| formula | symmetry | method | conventional cell volume (Z = 8) [Å³] |
|---|---|---|---|
| MgCo2S4 (magnesium cobalt sulfide) | No. 227 | PBEsol | 902.8 |